{"compound": "m-HfO2", "system": "nearest-neighbor Mg(Hf)–Zr(Hf) pair", "method": "r2SCAN", "remark": "the host may rearrange around Mg_Hf–Zr_Hf(+1); a lower state of Mg_Hf–Zr_Hf(+1) may be missing", "transition level ε(+/0) measured from the VBM [eV]": 0.18}
{"compound": "GaBiTeO6", "space_group": "P312, #149", "system": "Pb(Bi)", "method": "r2SCAN with HSE06 band edges", "transition level ε(+/0) measured from the VBM [eV]": 0.78, "transition level ε(+/0) measured down from the CBM [eV]": 2.81, "transition level ε(0/−) measured from the VBM [eV]": 1.01, "transition level ε(0/−) measured down from the CBM [eV]": 2.58}
{"compound": "ordered In0.5Al0.5N", "space_group": "I-42d, #122", "system": "Mg(Al)", "method": "HSE06", "transition level ε(0/−) measured from the VBM [eV]": 0.54, "transition level ε(0/−) measured down from the CBM [eV]": 2.00}
{"compound": "4H-SiC", "space_group": "P63mc, #186", "system": "nearest-neighbor Cl(C)–Ti(Si) pair", "method": "r2SCAN", "transition level ε(3+/2+) measured from the VBM [eV]": 1.31, "transition level ε(2+/+) measured from the VBM [eV]": 1.76, "transition level ε(+/0) measured from the VBM [eV]": 2.24, "transition level ε(0/−) measured from the VBM [eV]": 2.54}
{"compound": "Al2Mg3Si3O12", "space_group": "Ia-3d, #230", "system": "v(Si)", "method": "r2SCAN with HSE06 band edges", "remark": "further charges may be stable", "transition level ε(3−/4−) measured from the VBM [eV]": 4.20, "transition level ε(3−/4−) measured down from the CBM [eV]": 2.85}
{"compound": "Hg3Se2Cl2", "space_group": "I213, #199", "system": "Cl(i)", "method": "HSE06", "transition level ε(+/−) measured from the VBM [eV]": 2.23, "transition level ε(+/−) measured down from the CBM [eV]": 0.66}
{"compound": "PtCuBiS3", "space_group": "P212121, #19", "system": "N(S), Wyckoff site 4a, x = 0.24, y = 0.13, z = 0.91", "method": "HSE06", "transition level ε(0/−) measured from the VBM [eV]": 0.01, "transition level ε(0/−) measured down from the CBM [eV]": 1.26}
{"compound": "AgTaO3", "space_group": "R-3c", "system": "Ag on Ta's site", "method": "r2SCAN with HSE06 band edges", "transition level ε(3−/4−) measured from the VBM [eV]": 2.07, "transition level ε(3−/4−) measured down from the CBM [eV]": 1.31}
{"compound": "cubic In2ZnS4", "system": "v(In)", "method": "r2SCAN with HSE06 band edges", "remark": "further charges may be stable", "transition level ε(−/3−) measured from the VBM [eV]": 1.54, "transition level ε(−/3−) measured down from the CBM [eV]": 0.82}
{"compound": "TaAlO4", "space_group": "I41md, #109", "system": "v(Ta)", "method": "r2SCAN with HSE06 band edges", "remark": "further charges may be stable", "transition level ε(2−/3−) measured from the VBM [eV]": 1.84, "transition level ε(2−/3−) measured down from the CBM [eV]": 2.43, "transition level ε(3−/4−) measured from the VBM [eV]": 2.29, "transition level ε(3−/4−) measured down from the CBM [eV]": 1.98, "transition level ε(4−/5−) measured from the VBM [eV]": 2.58, "transition level ε(4−/5−) measured down from the CBM [eV]": 1.69}
{"compound": "Al17O21N3", "space_group": "P1, #1", "system": "v(Al), Wyckoff site 1a, x = 0.0, y = 1.0, z = 0.51", "method": "HSE06", "transition level ε(2−/3−) measured from the VBM [eV]": 2.07, "transition level ε(2−/3−) measured down from the CBM [eV]": 3.80}
{"compound": "B4 ZnO", "system": "nearest-neighbor Li(Zn)–N(O) pair", "method": "r2SCAN", "remark": "at or just beyond a band edge in HSE06", "transition level ε(−/2−) measured from the VBM [eV]": 1.84}
{"compound": "orthorhombic ZnGeN2", "space_group": "Pna21, #33", "system": "Sm(Zn)", "method": "r2SCAN with HSE06 band edges", "remark": "further charges may be stable; 4f levels left out", "transition level ε(+/0) measured from the VBM [eV]": 3.22, "transition level ε(+/0) measured down from the CBM [eV]": 0.03}
{"compound": "ScY3O6", "space_group": "Cmc21, #36", "system": "Mg(Sc)", "method": "r2SCAN with HSE06 band edges", "transition level ε(0/−) measured from the VBM [eV]": 0.99, "transition level ε(0/−) measured down from the CBM [eV]": 4.40}
{"compound": "rhombohedral SmOF", "system": "C(O)", "method": "r2SCAN with HSE06 band edges", "remark": "further charges may be stable; 4f levels left out", "transition level ε(−/2−) measured from the VBM [eV]": 4.04, "transition level ε(−/2−) measured down from the CBM [eV]": 2.20}
{"compound": "GaInS3", "space_group": "Cmc21, #36", "system": "v(S), Wyckoff site 4a, x = 0, y = 0.06, z = 0.71", "method": "DD-RSH-CAM", "remark": "further charges may be stable", "transition level ε(2+/0) measured from the VBM [eV]": 1.98, "transition level ε(2+/0) measured down from the CBM [eV]": 1.27, "transition level ε(0/2−) measured from the VBM [eV]": 2.99, "transition level ε(0/2−) measured down from the CBM [eV]": 0.25}